## Mg2ZnAs2 [#156]
r2SCAN results
modulus of rigidity (G): 30 GPa
Young's modulus of elasticity: 78 GPa

## Y4MgPt [#216]
r2SCAN results
μ_0M_s: 0.034 T
degree of spin polarisation at the Fermi energy: -14 %

## MgPt7In2P2 [I4/mmm]
r2SCAN results
d_NN(Pt–P): 2.27 angstrom
d_NN(Mg–Pt): 2.73 angstrom
d_NN(Pt–In): 2.79 angstrom

## VO2(B)
PBEsol results
ω_p for majority-spin electrons: 1.7 eV
N(E_F) for majority spin: 0.44 per eV per atom
EPC constant λ (majority spin): 0.96
majority-spin transport electron-phonon coupling constant: 0.95

## Sr5Mn5O13(110) slab [#83]
r2SCAN results
CO adsorption energy (ΔE_ads) at a cationic metal or metalloid center: -0.24 eV

## KCaAlTe3 [#63]
r2SCAN+rVV10 results
calculated electronic band gap: 1.6 eV

## Na2YBiO4 [#10], at 5 GPa
GW (G₀W₀@LDA) results
calculated electronic band gap: 3.6 eV

## ScSi2 [P6/mmm]
LDA results
calculated electronic band gap: 0.0 eV

## Ga7N3As3Sb [#44]
LDA results
calculated electronic band gap: 0.0 eV

## Na2MnTe2 [#72]
r2SCAN+rVV10 shifted to the HSE06 gap results
refractive index along the a axis at 589 nm: 2.52
refractive index at 589 nm for light polarized along b: 2.48
refractive index n_c at 589 nm: 2.59

## C4H10N14O3 [#2]
r2SCAN+rVV10 results
density-of-states mass of conduction electrons: 6.3 m₀
N_C (300 K): 4e+20 cm^-3
energy offset of the second conduction band from the first: 0.08 eV
valence-band hole effective mass: 6.6 m₀
density-of-states mass m_d* for holes: 8.4 m₀
effective density of states in the valence band at 300 K: 6.1e+20 cm^-3

## Ti6NiRh [#139]
r2SCAN results
formation energy per atom: -0.3 eV atom⁻¹

## SrYAl3O7 [#35]
r2SCAN results
modulus of rigidity (G): 58.7 GPa
Young's modulus of elasticity: 151 GPa
Poisson's ratio: 0.29
calculated density: 3.96 g cm⁻³
bulk modulus B: 118 GPa
universal anisotropy factor A_U: 0.49

## MgTi3N4 [#65]
r2SCAN results
principal EFG component V_zz at the Mg site: -0.04 ×10²¹ V/m²
quadrupole asymmetry parameter for magnesium: 0.85
magnitude of C_Q(Mg): 0.211 MHz
highest zero-field quadrupole resonance frequency of the Mg nuclei: 0.057 MHz

## La2Pd3Ga4Al [P-4m2]
r2SCAN results
La 5d PDOS per atom integrated over occupied states: 2.0
E_F-referenced center of mass of the occupied La 5d partial DOS: -2.30 eV
La 4f PDOS per atom integrated over occupied states: 0.2
E_F-referenced center of mass of the occupied La 4f partial DOS: -1.67 eV
Pd 4d PDOS per atom integrated over occupied states: 9.2
E_F-referenced center of mass of the occupied Pd 4d partial DOS: -3.38 eV

## RbRuCl6 [#166]
r2SCAN+rVV10 results
Rb 4p PDOS per atom integrated over occupied states: 6.0
VBM-referenced center of mass of the occupied Rb 4p partial DOS: -8.95 eV
Ru 4d PDOS per atom integrated over occupied states: 6.0
VBM-referenced center of mass of the occupied Ru 4d partial DOS: -3.92 eV
Cl 3p PDOS per atom integrated over occupied states: 5.3
VBM-referenced center of mass of the occupied Cl 3p partial DOS: -1.92 eV

## IrPdCuSn [F-43m]
r2SCAN results
DOS at E_F with SOC: 0.47 per eV per atom

## V7W [R-3m]
r2SCAN results
V–V nearest-neighbor distance: 2.58 angstrom
d_NN(V–W): 2.62 angstrom

## Pd3Zn3Si [#166]
r2SCAN results
magnitude of C_Q(Zn): 19.9 MHz
highest zero-field quadrupole resonance frequency of the Zn nuclei: 5.74 MHz
principal EFG component V_zz at the Si site: 2.65 ×10²¹ V/m²
quadrupole asymmetry parameter for silicon: 0.00

## Zn3BeTe4 [#215], temperature: 300, grain: 20
PBEsol results
PBEsol phonon thermal conductivity in the c direction at 300 K from the Boltzmann transport equation: 16.45 W m⁻¹ K⁻¹

## marcasite-type FeP2
r2SCAN results
electronic part of the relative permittivity (ε_el): 18.4
ε_ionic: 12.1
refractive index (RI): 4.28
birefringence: 0.366
reflectance in the transparent region below the gap: 0.386
α_e: 7.68 Å³ per formula unit

## ZnGaAlSe4 [#82]
r2SCAN results
vibrational frequency with the highest IR intensity: 363 cm-1
band strength A of the most intense IR absorption: 499 km/mol
IR intensity summed over all modes: 1733 km/mol
max. polar LO freq.: 382 cm-1

## TaFe2 [P63/mmc], dilute In solute
r2SCAN results
remark: it replaces Ta; with a chemical potential of -0.25 eV for the replaced atom
solution energy relative to the elemental solute: 0.21 eV

## Ti2Sn3 [Cmce]
r2SCAN results
modulus of rigidity (G): 51.9 GPa
Young's modulus of elasticity: 132 GPa
Poisson's ratio: 0.27
calculated density: 7.17 g cm⁻³
bulk modulus B: 95.1 GPa
universal anisotropy factor A_U: 0.11